Simulation summary

triclinic C20H14MnS10 (No. 2) | rVV10 | formation energy from the elements -0.03 eV/atom
KLa3TeSe2 (P4/nmm) | r²SCAN+rVV10 | mass per unit volume 4.86 g cm⁻³ | decomposition energy (negative if stable) 66 meV/atom | cohesive energy per atom 4.83 eV/atom | electronic DOS g(EF) 0.57 per eV per atom